* Ge/a-Zr0.7Al0.3O1.85 interface: r²SCAN (remark: a learned potential made the glass; this method failed its lab check) insulator density 4.710 g/cm³, insulator's optical permittivity 4.056
* monoclinic Ag2F7Zr (C2/c): r²SCAN Curie Weiss temperature 292 K
* monoclinic C13H10N4O5 (C2), under 0.5 GPa: HISS (remark: doubtful: the k-points may have missed a band edge, or a crossing of bands) mean electron mass 3.50 m_e
* BaYCr2O8 (C2): r²SCAN+U log moment slope with log volume 0.13, hydrostatic bulk modulus 53.5 GPa
* C26H20Eu2N4O18 (P-1): r²SCAN+rVV10 shifted to the HSE06 gap refractive index at 589 nm (at 54° from a) 1.59, refractive index at 589 nm (at 31° from b) 1.87, refractive index at 589 nm (at 42° from a) 1.93
* rhombohedral Au3Mo (R-3m): MACE-MPA-0 (machine-learned potential) shear modulus (Hill average) 23.33 GPa, Young's modulus (Hill average) 66.53 GPa, elastic constant C11 197.9 GPa, elastic constant C12 160.6 GPa, elastic constant C13 109.4 GPa, elastic constant C33 199.9 GPa
* rhombohedral ordered GaSe0.5S0.5 (R3m), R3m ordered phase, 50% dissimilar pairs: MACE-MPA-0+D3(BJ) (machine-learned potential) energy of formation -0.65 eV/atom
* orthorhombic AlNi3Ti2 (Cmmm): r²SCAN mean Bader charge (Ti) 1.40 e, mean Bader charge (Ni) -1.37 e, mean Bader charge (Al) 1.31 e